crystal & space group & case & theory & remark & result \\
\hline
Ga3AlN4 & Cm & C on N's site, site 2a at 0.44 0 0.77 & r²SCAN with HSE06 band edges & - & number of unpaired electrons in the +1 charge state 2; number of unpaired electrons in the 0 charge state 1; number of unpaired electrons in the -1 charge state 0.00 \\
BaHf(BO$_3$)$_2$ & R$\bar{3}$c & O vacancy & r²SCAN with HSE06 band edges & further charges may be stable & number of unpaired electrons in the +2 charge state 0.00; number of unpaired electrons in the 0 charge state 0.00; number of unpaired electrons in the -1 charge state 1; number of unpaired electrons in the -2 charge state 0.00 \\
La$_3$BeAlS$_7$ & P6$_3$ & Ni substitutional on Al & r²SCAN with HSE06 band edges & - & number of unpaired electrons in the +1 charge state 0.00; number of unpaired electrons in the 0 charge state 1; number of unpaired electrons in the -1 charge state 2; number of unpaired electrons in the -3 charge state 0.00 \\
Ca2MgAs2 & Cmc21 & As vacancy, site 4a at 0 0.18 0.75 & r²SCAN+rVV10 with HSE06 band edges & - & number of unpaired electrons in the +2 charge state 1; number of unpaired electrons in the +1 charge state 0.00; number of unpaired electrons in the 0 charge state 1; number of unpaired electrons in the -1 charge state 2 \\